First-principles data

Formula; Symmetry; Functional; Result
Ta2Tl; I4/mmm, No. 139; MACE-MPA-0 (machine-learned potential); "cell volume V 113.6 Å³; number of formula units Z 2"
MoPd12; Im-3; MEAM (force field); volume of the conventional unit cell (26 atoms) 401.1 Å³
SnGeSeTe; Cm, No. 8; PBEsol; "unit cell volume 418.8 Å³; number of atoms in the cell 16"
Mg2Zn4S3Te3; P3m1, No. 156; r²SCAN; volume of the conventional unit cell (12 atoms) 302.4 Å³